r2SCAN+rVV10 run on triclinic C8H16Cl3N4S2Sb in #2 finished: Sb 5p orbital occupancy per atom = 1.9, DOS-weighted average of E − E_VBM over occupied Sb 5p states = -3.33 eV, C 2p orbital occupancy per atom = 2.7, DOS-weighted average of E − E_VBM over occupied C 2p states = -5.59 eV, S 3p orbital occupancy per atom = 4.3, DOS-weighted average of E − E_VBM over occupied S 3p states = -2.24 eV
DFT (r2SCAN) run on cubic Ni2V4C in #227 finished: V 3d orbital occupancy per atom = 3.9, centroid of the occupied V 3d PDOS (EF = 0) = -2.20 eV, Ni 3d orbital occupancy per atom = 8.7, centroid of the occupied Ni 3d PDOS (EF = 0) = -2.67 eV, C 2p orbital occupancy per atom = 3.4, centroid of the occupied C 2p PDOS (EF = 0) = -4.35 eV
r2SCAN+U run on triclinic Sr2ZnNi2P4O16 in #1 finished: O 2p orbital occupancy per atom = 5.0, DOS-weighted average of E − E_VBM over occupied O 2p states = -3.03 eV
DFT (r2SCAN) run on orthorhombic HfSc5 in #38 finished: Sc 3d orbital occupancy per atom = 1.8, centroid of the occupied Sc 3d PDOS (EF = 0) = -0.95 eV, Hf 5d orbital occupancy per atom = 3.2, centroid of the occupied Hf 5d PDOS (EF = 0) = -1.04 eV